Calculated properties

Q: What does PBEsol give for Al2Ni (space group Immm, #71)?
A: The volume of the conventional unit cell (Z = 2) is 84.85 Å³.